Computed values

[SevenNet-l3i5+D3(BJ) (machine-learned potential)] Y2O3 in R-3c, no. 167: conventional cell volume (hexagonal axes, 30 atoms) = 440.7 Å³, volume per atom = 14.69 Å³
[SevenNet-l3i5 (machine-learned potential)] ordered Ge0.2Sn0.8S0.4Te0.6 in I4mm, no. 107: conventional cell volume (20 atoms) = 582.6 Å³
[PBE] Rb2Pd3S4 in Fddd: conventional cell volume = 1872 Å³, number of atoms in the cell = 72
[r2SCAN+U+rVV10] Sr2MnCl6 in P21/c, no. 14: conventional cell volume (18 atoms) = 451.6 Å³
[r2SCAN] SrCu7O12 in Im-3: conventional cell volume = 382.4 Å³, number of formula units Z = 2
[r2SCAN] CuPd2F6 in Pbcn: conventional cell volume (36 atoms) = 464.4 Å³
[r2SCAN-L] InTe2 in C2/m, no. 12 (remark: doubtful: it relaxed to a cell whose proportions differ from the given one's by over 8%): conventional cell volume (Z = 4) = 408.3 Å³
[PBEsol] AsAl2BN4 in Pm, no. 6: conventional cell volume (Z = 1) = 76.32 Å³
[r2SCAN] Nb2MnIr2NiAl2 in P-4m2, no. 115: conventional cell volume = 113.6 Å³, number of atoms in the cell = 8
[r2SCAN] YFe5 in F-43m, no. 216: conventional cell volume (24 atoms) = 346.6 Å³
[PET-OMAD-S (machine-learned potential)] cubic BAs: conventional cell volume = 109.1 Å³, number of atoms in the cell = 8, volume per atom = 13.64 Å³
[PBE] AlN in Fm-3m: conventional cell volume = 67.17 Å³, number of formula units Z = 4
[r2SCAN] SrGaF5 in C2/c: conventional cell volume = 434.3 Å³, number of atoms in the cell = 28, volume per atom = 15.51 Å³
[r2SCAN] RuPtO4 in Cmmm, no. 65: conventional cell volume = 127.8 Å³, number of formula units Z = 2, volume per atom = 10.65 Å³
[PET-MAD-S 1.6+D3(BJ) (machine-learned potential)] Bi2Sb2STe5 in P2/m: conventional cell volume = 323.1 Å³, number of formula units Z = 1
[r2SCAN+rVV10] Eu2SiSe4 in P21/m, no. 11: conventional cell volume = 369.9 Å³, number of atoms in the cell = 14
[r2SCAN] BaPd2AuP in P4/nmm, no. 129: conventional cell volume = 206.5 Å³, number of atoms in the cell = 10
[MS1] NiGe2 in I4/mcm, no. 140: conventional cell volume = 169.2 Å³, number of formula units Z = 4
[SevenNet-0 (machine-learned potential)] PtNiGeSi in Pmn21, no. 31: conventional cell volume (Z = 2) = 115.7 Å³
[rVV10] NbS2 in R-3m, no. 166: conventional cell volume (hexagonal axes, Z = 3) = 183.7 Å³
[B3LYP] orthorhombic α-CuSCN: conventional cell volume = 575.0 Å³, number of atoms in the cell = 32
[GAM] CaNi2PtAl2 in Cmmm, no. 65: conventional cell volume (Z = 2) = 193.0 Å³
[vdW-DF-cx] D022 NbAl3: conventional cell volume = 127.5 Å³, number of formula units Z = 2
[vdW-DF-cx] WS2 in Pa-3, no. 205: conventional cell volume (Z = 4) = 203.5 Å³, volume per atom = 16.96 Å³